When ZnCd3SSe2Te [Amm2] is calculated with Stillinger-Weber (force field), the cell volume is 431.4 Å³ and the number of formula units Z is 2.

When SrSc₂ZrO₆ [I4̄2m] is calculated with rigid-ion Morse (force field), the volume of the unit cell (20 atoms) is 253.7 Å³.

When GeHf₃O₈ [P2/m] is calculated with optB88-vdW, the unit cell volume (Z = 1) is 142.0 Å³.

We ran DFT-PBEsol on V5W3 [P4/mmm] and found that its unit cell volume is 111.2 Å³ and its number of formula units Z is 1.

We ran DFT (r2SCAN) on MgGdPtGe₂ [I4̄m2] and found that its unit cell volume (10 atoms) is 188.6 Å³.

When Ir7NiSn3Ge [Cm] is calculated with SevenNet-l3i5 (machine-learned potential), the volume of the conventional unit cell is 381.2 Å³ and the number of formula units Z is 2.

When 1T-HfSe2 [P-3m1] is calculated with r²SCAN+rVV10, the unit-cell volume (3 atoms) is 75.57 Å³.

When RbNaAs₂ [C222₁] is calculated with r²SCAN+rVV10, the cell volume V is 484.8 Å³ and the number of atoms in the cell is 16.

We ran hybrid DFT (HSE06) on nickel(III) oxyhydroxide [Cmc2₁] and found that its volume of the unit cell (16 atoms) is 131.2 Å³.

When Li₂BeCl₄ [I4̄] is calculated with DFT (r2SCAN), the unit cell volume is 290.1 Å³ and the number of formula units Z is 2.

When chalcopyrite CuGaS2 [I-42d] is calculated with PBEsol, at 300 K with vibrations, on the crystal relaxed again in that, the unit-cell volume is 295.2 Å³, the number of formula units Z is 4 and the volume per atom is 18.45 Å³.

When HfFe₅ [F4̄3m] is calculated with DFT-PBE, the volume of the unit cell is 314.4 Å³ and the number of atoms in the cell is 24.

We ran r²SCANh on Pb₂Sn₂Se₃Te [Pmmm] and found that its cell volume is 236.6 Å³, its number of formula units Z is 1 and its volume per atom is 29.58 Å³.

We ran DFT (r2SCAN) on LiCaPtIn [F-43m] and found that its volume of the unit cell is 312.6 Å³ and its number of atoms in the cell is 16.

When HfNi2Si2 [I4/mmm] is calculated with PET-OMAD-S (machine-learned potential), the unit-cell volume (Z = 2) is 132.6 Å³ and the volume per atom is 13.26 Å³.

We ran DFT (r2SCAN) on Mg₂Pt [P6̄2m] and found that its unit cell volume (9 atoms) is 162.5 Å³ and its volume per atom is 18.06 Å³.

We ran PET-OMAD-S (machine-learned potential) on Ir2Si [Fm-3m] and found that its cell volume V (12 atoms) is 174.6 Å³ and its volume per atom is 14.55 Å³.

When Sn₂NF [Pccm] is calculated with r²SCAN+rVV10, the cell volume is 150.6 Å³ and the number of formula units Z is 2.

When RbPd₃S₂ [C2/m] is calculated with r²SCAN+rVV10, the unit cell volume (24 atoms) is 475.2 Å³.

We ran DFT (r2SCAN) on VWNi₄ [Pmmm] and found that its cell volume (Z = 1) is 69.84 Å³ and its volume per atom is 11.64 Å³.

We ran r²SCAN+D3(BJ) on SbPTe3 [C2/m] and found that its volume of the unit cell is 608.5 Å³ and its number of atoms in the cell is 20.

When alpha-Ti [P63/mmc] is calculated with DFT (r2SCAN), the volume of the conventional unit cell (2 atoms) is 34.62 Å³ and the volume per atom is 17.31 Å³.

We ran DFT-PBE on Ni₈As₆BiSb [Fmm2] and found that its volume of the conventional unit cell (Z = 4) is 1000 Å³ and its volume per atom is 15.63 Å³.

When monoclinic gadolinium niobate is calculated with SevenNet-l3i5 (machine-learned potential), the unit cell volume (24 atoms) is 315.4 Å³.